First-principles data

| crystal | symmetry | system | functional | remark | result |
|---|---|---|---|---|---|
| La4AuZn2Al | C2/m, monoclinic | - | PBEsol | - | electronic density of states near the Fermi level (within about 0.4 eV) 0.875 states/eV per atom |
| CoNi3Cu4 | Fmm2, orthorhombic | - | r2SCAN | - | electronic density of states near the Fermi level (within about 0.4 eV) 0.874 states/eV per atom; spin polarisation in the vicinity of the Fermi level -59.15 %; max. atomic spin moment m_s 2.020 μ_B; energy relative to the composition-weighted average of NiCu and CoCu in their Pmma forms 8.442 meV atom⁻¹ |
| FeCo3Ni | R3m, rhombohedral | Cr on the Fe site, 1 in 7 | r2SCAN | doubtful | electronic density of states near the Fermi level (within about 0.4 eV) 0.847 states/eV per atom; spin polarisation in the vicinity of the Fermi level -66.01 %; total magnetic moment per cell 56.31 μ_B; max. atomic spin moment m_s 3.030 μ_B |
| NbCrTi4Si2C8 | Pm, monoclinic | - | PBEsol | - | electronic density of states near the Fermi level (within about 0.4 eV) 0.358 states/eV per atom; spin polarisation in the vicinity of the Fermi level 17.25 %; max. atomic spin moment m_s 1.109 μ_B |
| Ti3Mo3Ge2Si | P-62m, hexagonal | - | WC | - | electronic density of states near the Fermi level (within about 0.4 eV) 0.791 states/eV per atom |
| Ti4ZnN3 | P63/mmc, hexagonal | Al on the Zn site, 25% Al | r2SCAN+D3(BJ)-ATM | - | electronic density of states near the Fermi level (within about 0.4 eV) 0.401 states/eV per atom |
| Mg8YZn4 | C2/m, monoclinic | - | HSE06 | - | electronic density of states near the Fermi level (within about 0.4 eV) 0.280 states/eV per atom |
| Ga2Sn4BiAs | C2, monoclinic | - | SG4 | - | electronic density of states near the Fermi level (within about 0.4 eV) 0.152 states/eV per atom |
| PdNi4 | I4/m, tetragonal | - | AM05 | - | electronic density of states near the Fermi level (within about 0.4 eV) 1.529 states/eV per atom; spin polarisation in the vicinity of the Fermi level -67.46 %; max. atomic spin moment m_s 0.684 μ_B |
| CaLa2BSn | C2/m | - | PBEsol | - | electronic density of states near the Fermi level (within about 0.4 eV) 0.615 states/eV per atom |
| L12 Fe3Pt | Pm-3m | Zn substituting for Pt, 11.1% Zn | HSE06 | doubtful: the cell isn't fully relaxed | electronic density of states near the Fermi level (within about 0.4 eV) 0.273 states/eV per atom; spin polarisation in the vicinity of the Fermi level -40.72 %; total magnetic moment per cell 87.08 μ_B; max. atomic spin moment m_s 3.296 μ_B |
| NbV4Pt5 | P4/mmm, tetragonal | Fe on the Pt site (site 3 of 3), 20% Fe | r2SCAN+SOC | - | electronic density of states near the Fermi level (within about 0.4 eV) 0.857 states/eV per atom |
| ScCo2In | P4/mmm | neutral Co vacancy, 32-atom cell | BEEF-vdW | - | electronic density of states near the Fermi level (within about 0.4 eV) 0.583 states/eV per atom |
| Ti3Rh5Al4 | Pmm2 | on the lattice of Ti3Co5Al4 | r2SCAN | - | electronic density of states near the Fermi level (within about 0.4 eV) 0.493 states/eV per atom |
| LiNbIrAl | P-42m, tetragonal | +1.6% biaxial strain in the (100) plane | HSEsol | - | electronic density of states near the Fermi level (within about 0.4 eV) 0.137 states/eV per atom; strain energy 6.436 meV atom⁻¹; mean in-plane normal stress in the tension-positive convention 4.441 GPa |
| Y3ZrIr2Rh2 | P4mm, tetragonal | 2 + 2 superlattice | MS0 | - | electronic density of states near the Fermi level (within about 0.4 eV) 0.499 states/eV per atom |
| Hf2Zr3Sb3 | P63/mcm, hexagonal | neutral interstitial H atom, 32-atom cell | r2SCAN+D3(BJ)-ATM | - | electronic density of states near the Fermi level (within about 0.4 eV) 0.695 states/eV per atom |
| Zr3Zn3N | Fd-3m, cubic | Ti on the Zr site, 1 in 12 | PBEsol | - | electronic density of states near the Fermi level (within about 0.4 eV) 0.661 states/eV per atom |
| CaIrO3 | Cmcm, orthorhombic | - | HSE12s | - | electronic density of states near the Fermi level (within about 0.4 eV) 0.245 states/eV per atom |
| Ag3BiTe4 | C2/m, monoclinic | - | HSE06 | - | electronic density of states near the Fermi level (within about 0.4 eV) 0.343 states/eV per atom |
| La2Fe2In | P4/mbm, tetragonal | Sn on the In site, 1 in 6 | r2SCAN | - | electronic density of states near the Fermi level (within about 0.4 eV) 0.753 states/eV per atom; spin polarisation in the vicinity of the Fermi level -14.71 %; total magnetic moment per cell 24.19 μ_B; max. atomic spin moment m_s 2.653 μ_B |
| PdNb2Se3S3 | Cm | - | r2SCAN-L | - | electronic density of states near the Fermi level (within about 0.4 eV) 0.181 states/eV per atom |
| TiNi4Zn2Ge | P4/mmm, tetragonal | P4/mmm order with 33% unlike pairs | r2SCAN | - | electronic density of states near the Fermi level (within about 0.4 eV) 0.640 states/eV per atom; total energy minus that of the P4/mmm configuration in which 100% of pairs are unlike -47.42 meV atom⁻¹ |
| ScNiAl | P31m, trigonal | neutral vacant Ni site (9-fold site), 27-atom cell | rev-vdW-DF2 | - | electronic density of states near the Fermi level (within about 0.4 eV) 0.716 states/eV per atom |